{"formula": "KCuPuBr₅", "sg": "C2/c, No. 15", "xc": "r2SCAN+U", "magnetic moment [μB/atom]": 0.62}